Computed values

formula & space group & system & method & result \\
\hline
Pd$_2$La$_2$AsPO$_2$ & P4mm & 300 K & r2SCAN meta-GGA & frequency below which heat is carried in 100 nm grains (50%) 75 cm-1; frequency below which heat is carried in 100 nm grains (90%) 344 cm-1 \\
Li$_5$PS & P4/mmm & - & PBEsol+D3 & mean electron effective mass 0.49 electron masses \\
YMnAl4 & Pmma, #51 & - & r2SCAN meta-GGA & magnetisation 0.19 T; spin polarisation at Fermi level -68 % \\
YRh4ZnAl2 & P4/mmm & - & r2SCAN meta-GGA & states at the Fermi level per eV per atom of its element (Y 4d) 0.13; states at the Fermi level per eV per atom of its element (Rh 4d) 0.22; states at the Fermi level per eV per atom of its element (Zn 3d) 0.012; states at the Fermi level per eV per atom of its element (Al 3p) 0.13 \\